First-principles data

Calculations on Pd5Al with DFT (r2SCAN) yield a volume change on formation from the elements of -3.07 %, a formation energy of -274.38 kJ/mol, an energy above the convex hull of competing phases of -31.80 kJ/mol, a Young's modulus (Y) of 148.600 GPa, an incompressibility of 177.2 GPa and a shear modulus (μ) of 54.6 GPa.
Calculations on the silver chromium tantalum sulfide Ag₂Cr₃TaS₈ [#6] with DFT (r2SCAN) yield a formation energy relative to the convex hull of 49 meV atom⁻¹, a cohesive energy per atom of 4.25 eV/atom, a N(EF) of 0.21 per eV per atom, an unrenormalized Sommerfeld coefficient γ0 of 6.9 mJ/(mol K²), a D_calc of 4.83 g/cc and a formation energy per atom including spin-orbit coupling of -0.839 eV/atom.
With r²SCAN+rVV10, we obtain for Sr3Sn5S12 [Ia-3d] a formation energy relative to the convex hull of 60 meV atom⁻¹, a cohesive energy per atom of 4.08 eV/atom, a N(EF) of 0.19 per eV per atom, an unrenormalized Sommerfeld coefficient γ0 of 9.2 mJ/(mol K²), a D_calc of 3.99 g/cc and a formation energy per atom including spin-orbit coupling of -1.071 eV/atom.
With DFT (r2SCAN), we obtain for L21 InTiCu₂ a vibrational contribution to the entropy at 50 K of 14.8 J/(mol K), a vibrational contribution to the entropy at 100 K of 48.8 J/(mol K), a vibrational contribution to the entropy at 200 K of 104.4 J/(mol K), a vibrational contribution to the entropy at 298 K of 141.2 J/(mol K), a vibrational contribution to the entropy at 600 K of 209.2 J/(mol K) and a vibrational contribution to the entropy at 1000 K of 259.6 J/(mol K).
Calculations on NiGe2 [C2/m] (+3% uniaxial strain along [100]) with PBEsol+DMFT yield an electronic specific heat coefficient of 2.670 mJ/(mol K²).
With DFT (r2SCAN), we obtain for a-LaTi (atomic ratio La:Ti = 50:50) (remark: a learned potential made the glass; the alloy has partly unmixed) a lattice vibrational entropy at 300 K of 5.33 k_B per atom and an energy of zero-point motion of 22.3 meV atom⁻¹.
Calculations on the iron cobalt silicide FeCo₃Si₂ [#8] (Cm order with 53% unlike pairs) with PBEsol+DMFT yield an electronic specific heat coefficient of 67.68 mJ/(mol K²).
With DFT (r2SCAN), we obtain for Mg₅Ga₁₂Al₂ intermetallic [#12] a formation energy relative to the convex hull of 107 meV atom⁻¹, a cohesive energy per atom of 2.64 eV/atom, a N(EF) of 0.29 per eV per atom, an unrenormalized Sommerfeld coefficient γ0 of 13.1 mJ/(mol K²) and a D_calc of 4.75 g/cc.
With DFT (r2SCAN), we obtain for Ag₂Au₆Zn intermetallic [#136] a formation energy relative to the convex hull of 17 meV atom⁻¹, a cohesive energy per atom of 3.17 eV/atom, a N(EF) of 0.27 per eV per atom, an unrenormalized Sommerfeld coefficient γ0 of 5.67 mJ/(mol K²), a D_calc of 15.81 g/cc and a formation energy per atom including spin-orbit coupling of -0.088 eV/atom.
Calculations on the palladium aluminum telluride PdAlTe₄ [#12] with PBEsol+DMFT yield an electronic specific heat coefficient of 6.006 mJ/(mol K²).
Calculations on Ni6Pt2Ge [C2/m] with DFT (r2SCAN) yield a formation energy relative to the convex hull of 82 meV atom⁻¹, a cohesive energy per atom of 4.89 eV/atom, a N(EF) of 0.90 per eV per atom, an unrenormalized Sommerfeld coefficient γ0 of 18.99 mJ/(mol K²), a D_calc of 12.52 g/cc and a formation energy per atom including spin-orbit coupling of -0.089 eV/atom.
Calculations on the ruthenium oxide Ru₂O₃ [#63] with PBEsol+DMFT yield an electronic specific heat coefficient of 10.735 mJ/(mol K²).
With r²SCAN+rVV10, we obtain for the strontium gallium tin phosphide Sr₂GaSnP [#11] a formation energy relative to the convex hull of 22 meV atom⁻¹, a cohesive energy per atom of 3.69 eV/atom, a N(EF) of 0.03 per eV per atom, an unrenormalized Sommerfeld coefficient γ0 of 0.35 mJ/(mol K²), a D_calc of 4.34 g/cc and a formation energy per atom including spin-orbit coupling of -0.908 eV/atom.
With r²SCAN+U, we obtain for MnMg₂SbO₆ [#1] a vibrational contribution to the entropy at 50 K of 4 J/(mol K), a vibrational contribution to the entropy at 100 K of 25 J/(mol K), a vibrational contribution to the entropy at 200 K of 91 J/(mol K), a vibrational contribution to the entropy at 298 K of 155 J/(mol K), a vibrational contribution to the entropy at 600 K of 302 J/(mol K) and a vibrational contribution to the entropy at 1000 K of 423 J/(mol K).
Calculations on the cobalt boride Co₂B [#140] with PBEsol+DMFT yield an electronic specific heat coefficient of 32.91 mJ/(mol K²). Measurements on Co2B (I4/mcm) find a Sommerfeld coefficient of 13.401 mJ/(mol K²).
With DFT (r2SCAN), we obtain for CaRhIn intermetallic [#62] a vibrational contribution to the entropy at 50 K of 15.0 J/(mol K), a vibrational contribution to the entropy at 100 K of 45.0 J/(mol K), a vibrational contribution to the entropy at 200 K of 89.1 J/(mol K), a vibrational contribution to the entropy at 298 K of 117.6 J/(mol K), a vibrational contribution to the entropy at 600 K of 168.9 J/(mol K) and a vibrational contribution to the entropy at 1000 K of 206.7 J/(mol K).
With DFT (r2SCAN), we obtain for Sc13Ni2 [P-1] a formation energy relative to the convex hull of 85 meV atom⁻¹, a cohesive energy per atom of 4.16 eV/atom, a N(EF) of 0.96 per eV per atom, an unrenormalized Sommerfeld coefficient γ0 of 33.9 mJ/(mol K²) and a D_calc of 3.45 g/cc.
With DFT (r2SCAN), we obtain for Ir₂CuSn₄ intermetallic [#166] a formation energy relative to the convex hull of 64 meV atom⁻¹, a cohesive energy per atom of 4.65 eV/atom, a N(EF) of 0.37 per eV per atom, an unrenormalized Sommerfeld coefficient γ0 of 6.16 mJ/(mol K²), a D_calc of 10.79 g/cc and a formation energy per atom including spin-orbit coupling of -0.181 eV/atom.
With r²SCAN+DMFT at 600 K with a fixed double counting, we obtain for MgTi2Ir3 [P4/mmm] a share of the density of states projected onto magnetic ions at the poorer gap edge in dynamical mean-field theory (0 if there is no gap or a wide band sets it) of 0.00 % and an electronic heat capacity coefficient by DMFT of 7.08 mJ/(mol K²).
With PBEsol+DMFT, we obtain for Ru₂Ir₂Co intermetallic [#160] (remark: doubtful: differences from other cells or methods may come from unequal k-meshes, smearings or other settings) an electronic specific heat coefficient of 23.770 mJ/(mol K²).
With DFT (r2SCAN), we obtain for Zn₂Y₂GeSi [#59] a formation energy relative to the convex hull of 19 meV atom⁻¹, a cohesive energy per atom of 4.02 eV/atom, a N(EF) of 0.44 per eV per atom, an unrenormalized Sommerfeld coefficient γ0 of 6.24 mJ/(mol K²) and a D_calc of 5.70 g/cc.
Calculations on the (001) surface of RhCo [I41/amd] (12.9 Å film) with PBEsol+DMFT yield an electronic specific heat coefficient of 22.24 mJ/(mol K²).
Calculations on Rb2CeCu3Te5 [C2/m] with r²SCAN+rVV10 yield a formation energy relative to the convex hull of 31 meV atom⁻¹, a cohesive energy per atom of 3.63 eV/atom, a N(EF) of 0.33 per eV per atom, an unrenormalized Sommerfeld coefficient γ0 of 8.6 mJ/(mol K²), a D_calc of 5.76 g/cc and a formation energy per atom including spin-orbit coupling of -0.814 eV/atom.
Calculations on CoMnCrO4 [P4122] with r²SCAN+U yield a heat capacity at constant volume (50 K) of 9.8 J/(mol K), a heat capacity at constant volume (100 K) of 37.1 J/(mol K), a heat capacity at constant volume (200 K) of 92.4 J/(mol K), a heat capacity at constant volume (298 K) of 126.0 J/(mol K), a heat capacity at constant volume (600 K) of 159.6 J/(mol K) and a heat capacity at constant volume (1000 K) of 168.7 J/(mol K).